Computed values

AlB2-type tantalum diboride | DFT-PBEsol | lowest zone-centre optic mode frequency (negative when imaginary) 414.2 1/cm | phonon-limited in-plane resistivity ρ<sub>ab</sub> at room temperature 9.556 μΩ cm | phonon contribution to the c-axis resistivity at room temperature 9.450 μΩ cm | electron-phonon coupling constant λ 0.865 | electronic mean free path ℓ at room temperature 6.614 nm; vs measured: resistivity 37 μΩ cm (hexagonal)